A neutral Zn vacancy in CdZn7Se8 [F-43m] (site 24g at 0.0 0.25 0.25, Zn-rich) was studied in r²SCAN, where its defect formation energy (no ionic relaxation) equals 3.88 eV.

Neutral Vac_Cu in CuAu2F8 [P21/c, monoclinic] (Cu-rich) was studied in r²SCAN, where its defect formation energy (no ionic relaxation) equals 5.73 eV and its change in net magnetisation equals 1 μ_B.